Computed values

## calcium hafnium sulfide (Ca2HfS4) in I4/mmm
GGA-PBEsol results
extinction coefficient k at 193 nm: 1.594